Calculated properties

PBEsol gives Cu2TlSe2 (space group I4/mmm) a cell volume V (Z = 2) of 199.6 Å³ and a volume per atom of 19.96 Å³.
r2SCAN predicts that TlRhS2O8 (space group C2/m, monoclinic) has a unit cell volume of 338.6 Å³ and a number of formula units Z of 2.
PBEsol gives Zn2Au3Nb (space group P4/mmm, tetragonal) a unit cell volume (Z = 1) of 95.47 Å³.
PBE gives Tl2Ag2AsCl (space group Pmn21, orthorhombic) a cell volume (Z = 2) of 349.5 Å³ and a volume per atom of 29.12 Å³.
PET-OMat-S (machine-learned potential) gives CdS (space group P63mc) a unit cell volume (16 atoms) of 418.4 Å³.
r2SCAN gives Sn5Co2Y4 (space group C2/m, monoclinic) a unit cell volume (22 atoms) of 518.3 Å³.
PET-OMat-S (machine-learned potential) predicts that W2Mo2CrN5 (space group P3m1) has a conventional cell volume (Z = 1) of 99.77 Å³.
PET-OMat-S (machine-learned potential) gives WMoGa (space group I4mm) a conventional cell volume (6 atoms) of 93.92 Å³.